crystal; symmetry; method; result
Gd₄Po₃S₄; C2/m; r2SCAN+rVV10 shifted to the HSE06 gap; "theoretical absorption onset energy minus bandgap 0.00 eV; direct absorption onset at α = 10 μm⁻¹ 1.81 eV; ideal solar cell efficiency for a 0.5 μm thick absorber with direct absorption only 29.4 %"
AuSeO3; P-1; r2SCAN+rVV10 shifted to the HSE06 gap; "theoretical absorption onset energy minus bandgap 0.19 eV; direct absorption onset at α = 10 μm⁻¹ 2.64 eV; coefficient of direct absorption for 589 nm light 0.00 per μm; ideal solar cell efficiency for a 0.5 μm thick absorber with direct absorption only 12.0 %"
K₂Sc₂HfSe₆; C2/m; r2SCAN+rVV10 shifted to the HSE06 gap; "theoretical absorption onset energy minus bandgap 0.84 eV; direct absorption onset at α = 10 μm⁻¹ 2.91 eV; coefficient of direct absorption for 589 nm light 0.00 per μm; ideal solar cell efficiency for a 0.5 μm thick absorber with direct absorption only 4.3 %"
V2Co2GaSb; I-42d; r2SCAN shifted to the HSE06 gap; "theoretical absorption onset energy minus bandgap 0.39 eV; direct absorption onset at α = 10 μm⁻¹ 2.00 eV; coefficient of direct absorption for 589 nm light 34 per μm; ideal solar cell efficiency for a 0.5 μm thick absorber with direct absorption only 21.0 %"
C₁₁H₁₂N₄S₂; P1̄; r2SCAN+rVV10 shifted to the HSE06 gap; "theoretical absorption onset energy minus bandgap 0.10 eV; direct absorption onset at α = 10 μm⁻¹ 2.93 eV; coefficient of direct absorption for 589 nm light 0.00 per μm; ideal solar cell efficiency for a 0.5 μm thick absorber with direct absorption only 5.4 %"
KIrIO₆; P312; r2SCAN shifted to the HSE06 gap; "theoretical absorption onset energy minus bandgap 0.01 eV; direct absorption onset at α = 10 μm⁻¹ 1.85 eV; ideal solar cell efficiency for a 0.5 μm thick absorber with direct absorption only 26.9 %"
Sc(SH)S; Cmc21; r2SCAN+rVV10 shifted to the HSE06 gap; "theoretical absorption onset energy minus bandgap 0.76 eV; direct absorption onset at α = 10 μm⁻¹ 3.39 eV; coefficient of direct absorption for 589 nm light 0.00 per μm; ideal solar cell efficiency for a 0.5 μm thick absorber with direct absorption only 3.3 %"
CuFe₂Ti₃(PO₄)₆; P1; r2SCAN+U shifted to the HSE06 gap; "theoretical absorption onset energy minus bandgap 0.67 eV; direct absorption onset at α = 10 μm⁻¹ 4.58 eV; coefficient of direct absorption for 589 nm light 0.00 per μm; ideal solar cell efficiency for a 0.5 μm thick absorber with direct absorption only 3.5 %"